Simulation summary

We ran r²SCAN on SrB5O7F3 [Cmc21] and found that its mean Bader charge (Sr) is 1.73 e, its mean Bader charge (B) is 2.45 e, its mean Bader charge (O) is -1.63 e and its mean Bader charge (F) is -0.86 e. We ran r2SCAN with HSE06 band edges on hydrogen in an interstitial position in B-type Sc₂O₃ [C2/m] (under the most favorable growth conditions for the defect) and found that its formation energy with Fermi level at valence band top (charge +1) is -1.60 eV and its formation energy with Fermi level at valence band top (charge -1) is 5.63 eV. When the (001) surface of MnP4 [Cc] (ending in P over P and Mn, from the bulk band edges) is calculated with HSE06, the surface ionization energy is 5.8 eV. We ran r²SCAN on AgSe₂ [Pnnm] and found that its elastic constant (C44) is 12.6 GPa, its elastic constant (C55) is 15.5 GPa and its elastic constant (C66) is 24.2 GPa. We ran r2SCAN with HSE06 band edges on F on O's site in ZrSiO4 [I41/amd] and found that its emission width at 300 K (hole capture at charge 0) is 0.66 eV. When InHfS₂ [P3m1] is calculated with r2SCAN+rVV10, the electrons per atom (filled shells, In 5s) is 1.5, the band centre from the Fermi level (filled shells, In 5s) is -4.31 eV, the electrons per atom (filled shells, In 5p) is 1.4, the electrons per atom (filled shells, Hf 5d) is 2.8, the electrons per atom (filled shells, S 3p) is 4.6 and the band centre from the Fermi level (filled shells, S 3p) is -4.32 eV. We ran r²SCAN on SrPd₃P₂ [C2/m] and found that its width of hyperbolic range is 0.00 eV and its mean interband ε2 from 800 to 2500 nm is 38. We ran r2SCAN+rVV10 on RbAg₂NbCl₈ [P1̄] and found that its calculated least direct gap is 0.40 eV.